Simulation summary

According to r2SCAN meta-GGA, Na$_{2}$CeP$_{2}$ (sodium cerium phosphide) (P$\bar{3}$m1, no. 164) has an average partial charge on sodium by Bader partitioning of 0.79 e, an average partial charge on cerium by Bader partitioning of 1.73 e and an average partial charge on phosphorus by Bader partitioning of -1.66 e.

At the r²SCAN+U shifted to the HSE06 gap level, GdFe$_{3}$(BO$_{3}$)$_{4}$ (P3$_{1}$21, no. 152) shows a photon energy hν at the 1 per micron onset of direct absorption of 3.86 eV, a computed energy difference ΔE (absorption onset minus band gap) of 0.10 eV, a photon energy hν at the 10 per micron onset of direct absorption of 4.15 eV, a direct absorption coefficient at 589 nm of 0.00 per μm and a maximum theoretical PV efficiency for a 0.5-micrometer-thick absorber (direct absorption only) of 0.2 %.

According to r²SCAN+rVV10, CuCdSi$_{3}$Sb$_{5}$ (P1, no. 1) has a formation energy per atom of 0.12 eV atom⁻¹.

At the r2SCAN meta-GGA level, the (20$\bar{1}$) surface of K$_{2}$Zn$_{3}$O$_{4}$ (potassium zinc oxide) (C2/c, no. 15) shows a surface energy of 0.67 J m-2.